Simulation summary

Li2BaBi2 [I4/mmm] was studied in r²SCAN, where its mean formation energy of a set of vacancies equals 0.88 eV.